Compound, Symmetry, Method, Result
ScZrNi₂Sn₂, R3m, r2SCAN meta-GGA, orbital-resolved DOS at E_F for Sc 3d (eV⁻¹ per Sc atom) 0.88; orbital-resolved DOS at E_F for Zr 4d (eV⁻¹ per Zr atom) 0.75; orbital-resolved DOS at E_F for Ni 3d (eV⁻¹ per Ni atom) 0.39; orbital-resolved DOS at E_F for Sn 5s (eV⁻¹ per Sn atom) 0.009; orbital-resolved DOS at E_F for Sn 5p (eV⁻¹ per Sn atom) 0.44
Pt2AlCrO8, Immm, r2SCAN meta-GGA, orbital-resolved DOS at E_F for Pt 5d (eV⁻¹ per Pt atom) 0.45; orbital-resolved DOS at E_F for Al 3p (eV⁻¹ per Al atom) 0.016; orbital-resolved DOS at E_F for Cr 3d (eV⁻¹ per Cr atom) 0.53; orbital-resolved DOS at E_F for O 2p (eV⁻¹ per O atom) 0.27
La₃NiWO₆S₃, P6₃/m, r2SCAN meta-GGA, orbital-resolved DOS at E_F for La 5d (eV⁻¹ per La atom) 0.016; orbital-resolved DOS at E_F for La 4f (eV⁻¹ per La atom) 0.008; orbital-resolved DOS at E_F for Ni 3d (eV⁻¹ per Ni atom) 0.35; orbital-resolved DOS at E_F for W 5d (eV⁻¹ per W atom) 0.006; orbital-resolved DOS at E_F for O 2p (eV⁻¹ per O atom) 0.007; orbital-resolved DOS at E_F for S 3p (eV⁻¹ per S atom) 0.23
Fe₄Pt₅Zn, P4/mmm, r2SCAN meta-GGA, orbital-resolved DOS at E_F for Fe 3d (eV⁻¹ per Fe atom) 0.82; orbital-resolved DOS at E_F for Pt 5d (eV⁻¹ per Pt atom) 0.23; orbital-resolved DOS at E_F for Zn 3d (eV⁻¹ per Zn atom) 0.008
Y₂NbIr₄Ga₃, P4̄m2, r2SCAN meta-GGA, orbital-resolved DOS at E_F for Y 4d (eV⁻¹ per Y atom) 0.73; orbital-resolved DOS at E_F for Nb 4d (eV⁻¹ per Nb atom) 1.23; orbital-resolved DOS at E_F for Ir 5d (eV⁻¹ per Ir atom) 0.42; orbital-resolved DOS at E_F for Ga 4s (eV⁻¹ per Ga atom) 0.049; orbital-resolved DOS at E_F for Ga 4p (eV⁻¹ per Ga atom) 0.38
MoPd₁₂Ga₃, P4/mmm, r2SCAN meta-GGA, orbital-resolved DOS at E_F for Mo 4d (eV⁻¹ per Mo atom) 1.44; orbital-resolved DOS at E_F for Pd 4d (eV⁻¹ per Pd atom) 0.52; orbital-resolved DOS at E_F for Ga 4s (eV⁻¹ per Ga atom) 0.13; orbital-resolved DOS at E_F for Ga 4p (eV⁻¹ per Ga atom) 0.14
Rb₄Ce₃PaS₈, R3̄m, r2SCAN+rVV10, orbital-resolved DOS at E_F for Ce 5d (eV⁻¹ per Ce atom) 0.61; orbital-resolved DOS at E_F for Ce 4f (eV⁻¹ per Ce atom) 0.86; orbital-resolved DOS at E_F for Pa 6d (eV⁻¹ per Pa atom) 0.54; orbital-resolved DOS at E_F for Pa 5f (eV⁻¹ per Pa atom) 2.14; orbital-resolved DOS at E_F for S 3p (eV⁻¹ per S atom) 0.037
V₃AuC₂, P6₃/mmc, r2SCAN meta-GGA, orbital-resolved DOS at E_F for V 3d (eV⁻¹ per V atom) 1.37; orbital-resolved DOS at E_F for Au 5d (eV⁻¹ per Au atom) 0.30; orbital-resolved DOS at E_F for C 2p (eV⁻¹ per C atom) 0.079